Computed values

Compound & Symmetry & Method & Net magnetic moment [μB per atom] \\
\hline
trigonal Hf$_2$Ir$_2$Sn & P3m1 & DFT (PBE) & 0.00 \\
monoclinic Ir$_2$O$_9$Sr$_3$ & Cm & DFT (r2SCAN) & 0.00 \\
hexagonal Al$_2$C$_{12}$Sr$_3$ & P-6m2 & r²SCAN+rVV10 & 0.00 \\
LiLaAs2 & P4/nmm & DFT (r2SCAN) & 0.00 \\
Zr3Pb & Pm-3n & DFT (r2SCAN) & 0.26 \\
K2PdP2 & Cmcm & r²SCAN+rVV10 & 0.00 \\
tetragonal AgSbSe$_4$Tl$_2$ & I-42m & r²SCAN+rVV10 & 0.00 \\
CrB-type BV & - & DFT (r2SCAN) & 0.00 \\
PdZn2Al & F-43m & DFT (PBEsol) & 0.00 \\
monoclinic BaBr$_3$Li & P2$_1$/m & DFT (r2SCAN) & 0.00 \\
orthorhombic LiNaO$_4$Y$_2$ & Pmma & DFT (r2SCAN) & 0.00 \\
rhombohedral AlLi$_4$P$_2$Sr$_3$ & R3m & DFT (r2SCAN) & 0.02 \\
monoclinic CuS$_8$Se & C2 & DFT (PBE) & 0.00 \\
orthorhombic BaKP$_2$Si & Fmmm & DFT (r2SCAN) & 0.00 \\
hexagonal H$_3$LaO$_3$ & P6$_3$/m & r²SCAN+D4 & 0.00 \\
cubic PtRa & Fm-3m & DFT (r2SCAN) & 0.00 \\